| Formula | Symmetry | Method | Result |
|---|---|---|---|
| CuHf₄Ru | No. 123 | r²SCAN | distance to the convex hull 48 meV atom⁻¹; cohesive energy of the solid 6.26 eV/atom; density of states at the Fermi level 0.67 per eV per atom; unrenormalised electronic heat capacity coefficient 9.42 mJ/(mol K²); theoretical density 13.11 g/cm^3; formation energy with SOC -0.322 eV/atom |
| AsAuV₆ | No. 200 | r²SCAN | distance to the convex hull 37 meV atom⁻¹; cohesive energy of the solid 4.58 eV/atom; density of states at the Fermi level 0.52 per eV per atom; unrenormalised electronic heat capacity coefficient 9.84 mJ/(mol K²); theoretical density 8.49 g/cm^3; formation energy with SOC -0.306 eV/atom |
| Ni₂S₃Ti | No. 11 | r2SCAN+rVV10 | distance to the convex hull 108 meV atom⁻¹; cohesive energy of the solid 4.87 eV/atom; density of states at the Fermi level 0.45 per eV per atom; unrenormalised electronic heat capacity coefficient 6.42 mJ/(mol K²); theoretical density 4.30 g/cm^3 |
| InNpS₄Tl₂ | No. 10 | r2SCAN+rVV10 | distance to the convex hull 52 meV atom⁻¹; cohesive energy of the solid 4.13 eV/atom; density of states at the Fermi level 0.12 per eV per atom; unrenormalised electronic heat capacity coefficient 2.24 mJ/(mol K²); theoretical density 7.20 g/cm^3; formation energy with SOC -0.985 eV/atom |
| IrRh₅Zr₆ | No. 71 | r²SCAN | distance to the convex hull 80 meV atom⁻¹; cohesive energy of the solid 6.52 eV/atom; density of states at the Fermi level 0.80 per eV per atom; unrenormalised electronic heat capacity coefficient 22.4 mJ/(mol K²); theoretical density 9.79 g/cm^3; formation energy with SOC -0.814 eV/atom |
| Al₁₃La₁₆ | No. 189 | r²SCAN | distance to the convex hull 5 meV atom⁻¹; cohesive energy of the solid 4.20 eV/atom; density of states at the Fermi level 0.71 per eV per atom; unrenormalised electronic heat capacity coefficient 48.7 mJ/(mol K²); theoretical density 5.21 g/cm^3 |
| Gd3Ag3GeSi2 | P-62m | r²SCAN | distance to the convex hull 0.0 meV atom⁻¹; cohesive energy of the solid 4.38 eV/atom; density of states at the Fermi level 0.10 per eV per atom; unrenormalised electronic heat capacity coefficient 2.07 mJ/(mol K²); theoretical density 8.24 g/cm^3 |
| AgAu₄Ba₂Ga₃ | No. 115 | r²SCAN | distance to the convex hull 21 meV atom⁻¹; cohesive energy of the solid 3.49 eV/atom; density of states at the Fermi level 0.48 per eV per atom; unrenormalised electronic heat capacity coefficient 11.2 mJ/(mol K²); theoretical density 9.83 g/cm^3; formation energy with SOC -0.581 eV/atom |
| Ir₂MoNi₈ | No. 2 | r²SCAN | distance to the convex hull 94 meV atom⁻¹; cohesive energy of the solid 5.20 eV/atom; density of states at the Fermi level 1.01 per eV per atom; unrenormalised electronic heat capacity coefficient 26.2 mJ/(mol K²); theoretical density 12.25 g/cm^3; formation energy with SOC -0.010 eV/atom |
| Sc3Cu4Ga4 | Immm | r²SCAN | distance to the convex hull 38 meV atom⁻¹; cohesive energy of the solid 4.01 eV/atom; density of states at the Fermi level 0.65 per eV per atom; unrenormalised electronic heat capacity coefficient 16.9 mJ/(mol K²); theoretical density 6.29 g/cm^3 |
| La8AgAu2 | C2/m | r²SCAN | distance to the convex hull 11 meV atom⁻¹; cohesive energy of the solid 4.13 eV/atom; density of states at the Fermi level 0.88 per eV per atom; unrenormalised electronic heat capacity coefficient 22.8 mJ/(mol K²); theoretical density 7.68 g/cm^3; formation energy with SOC -0.398 eV/atom |
| Sc4Pd2ZnAl | R-3m | r²SCAN | distance to the convex hull 37 meV atom⁻¹; cohesive energy of the solid 4.33 eV/atom; density of states at the Fermi level 0.61 per eV per atom; unrenormalised electronic heat capacity coefficient 11.52 mJ/(mol K²); theoretical density 5.45 g/cm^3 |